r2SCAN+rVV10 run on BaAg2SiSe4 in I222 finished: cell volume V = 412.3 Å³, number of formula units Z = 2
optB86b-vdW run on WTe2 in Pmn21 finished: cell volume V (Z = 4) = 312.5 Å³